Calculated properties

| compound | space group | method | result |
|---|---|---|---|
| Cs2KPBr6 | P21/c | r2SCAN+rVV10 | zz component of the Cs electric-field-gradient tensor in its principal axis system 1.96 ×10²¹ V/m²; cesium electric field gradient (EFG) asymmetry parameter 0.90; abs(CQ) for Cs 0.163 MHz; highest nuclear quadrupole resonance frequency of cesium 0.032 MHz; zz component of the K electric-field-gradient tensor in its principal axis system 0.22 ×10²¹ V/m²; potassium electric field gradient (EFG) asymmetry parameter 0.39 |
| ZrAl2Si | I4/mmm | r2SCAN | zz component of the Zr electric-field-gradient tensor in its principal axis system -3.77 ×10²¹ V/m²; zirconium electric field gradient (EFG) asymmetry parameter 0.00; abs(CQ) for Zr 16.1 MHz; highest nuclear quadrupole resonance frequency of zirconium 4.82 MHz; zz component of the Al electric-field-gradient tensor in its principal axis system 0.27 ×10²¹ V/m²; aluminum electric field gradient (EFG) asymmetry parameter 0.00 |
| Ni2PtBi6 | P-31m | r2SCAN+rVV10 | zz component of the Ni electric-field-gradient tensor in its principal axis system 0.49 ×10²¹ V/m²; nickel electric field gradient (EFG) asymmetry parameter 0.00; abs(CQ) for Ni 1.91 MHz; highest nuclear quadrupole resonance frequency of nickel 0.957 MHz; zz component of the Bi electric-field-gradient tensor in its principal axis system 30.1 ×10²¹ V/m²; bismuth electric field gradient (EFG) asymmetry parameter 0.36 |
| hexagonal AuScY | P-62m | r2SCAN | zz component of the Y electric-field-gradient tensor in its principal axis system 3.56 ×10²¹ V/m²; yttrium electric field gradient (EFG) asymmetry parameter 0.54; zz component of the Sc electric-field-gradient tensor in its principal axis system -0.89 ×10²¹ V/m²; scandium electric field gradient (EFG) asymmetry parameter 0.03; abs(CQ) for Sc 4.72 MHz; highest nuclear quadrupole resonance frequency of scandium 1.01 MHz |